Simulation summary

monoclinic PuCe2Ca3P6 [C2/m] / r2SCAN / nearest neighbours (Pu–P): 2.81 Å / nearest neighbours (Ce–P): 2.84 Å / nearest neighbours (Ca–P): 2.97 Å
Bi6SnTe10 [R-3m] / r2SCAN+rVV10 / nearest neighbours (Bi–Te): 3.06 Å / nearest neighbours (Sn–Te): 3.15 Å
tetragonal Pd2SBr2 [I4_1/amd] / r2SCAN+rVV10 / nearest neighbours (Pd–S): 2.28 Å / nearest neighbours (Pd–Br): 2.48 Å
Tl3Np2PuS6 [C2/m] / r2SCAN+rVV10 / nearest neighbours (Np–S): 2.80 Å / nearest neighbours (Pu–S): 2.80 Å / nearest neighbours (Tl–S): 3.23 Å